{"compound": "HfCo8Zn3", "space_group": "P3m1, trigonal", "method": "DFT-r2SCAN", "resistivity times mean free path along worst axis [×10⁻¹⁶ Ω m²]": 12.8, "spin polarisation of current [%]": 37}
{"compound": "Ba2Au4In2Al", "space_group": "I4/mmm, tetragonal", "method": "DFT-r2SCAN", "resistivity times mean free path along worst axis [×10⁻¹⁶ Ω m²]": 16.7}
{"compound": "HfMn4Pt15", "space_group": "P4/mmm, tetragonal", "method": "DFT-r2SCAN", "resistivity times mean free path along worst axis [×10⁻¹⁶ Ω m²]": 15.2, "spin polarisation of current [%]": 11}
{"compound": "Y3Mg3PdPt2", "space_group": "P-62m, hexagonal", "method": "DFT-r2SCAN", "resistivity times mean free path along worst axis [×10⁻¹⁶ Ω m²]": 23.9}
{"compound": "AgCoMnCl6", "space_group": "P-31c, trigonal", "method": "r²SCAN+U", "resistivity times mean free path along worst axis [×10⁻¹⁶ Ω m²]": 110, "spin polarisation of current [%]": 100}
{"compound": "Sr3InAlSi2", "space_group": "Imm2", "method": "DFT-r2SCAN", "resistivity times mean free path along worst axis [×10⁻¹⁶ Ω m²]": 384}
{"compound": "Sc2Mg2Ag3Zn", "space_group": "P-4m2, tetragonal", "method": "DFT-r2SCAN", "resistivity times mean free path along worst axis [×10⁻¹⁶ Ω m²]": 12.9}
{"compound": "Au8AlSn2", "space_group": "C2/m", "method": "DFT-r2SCAN", "resistivity times mean free path along worst axis [×10⁻¹⁶ Ω m²]": 16.1}
{"compound": "MnCoAl2", "space_group": "P4/mmm, tetragonal", "method": "DFT-r2SCAN", "resistivity times mean free path along worst axis [×10⁻¹⁶ Ω m²]": 17.7, "spin polarisation of current [%]": 27}
{"compound": "Ca2AuP", "space_group": "Amm2, orthorhombic", "method": "DFT-r2SCAN", "resistivity times mean free path along worst axis [×10⁻¹⁶ Ω m²]": 416}
{"compound": "La3RhPd2In3", "space_group": "P-62m, hexagonal", "method": "DFT-r2SCAN", "resistivity times mean free path along worst axis [×10⁻¹⁶ Ω m²]": 20.7}
{"compound": "CuAg12Au3", "space_group": "P4/mmm, tetragonal", "method": "DFT-r2SCAN", "resistivity times mean free path along worst axis [×10⁻¹⁶ Ω m²]": 10.3}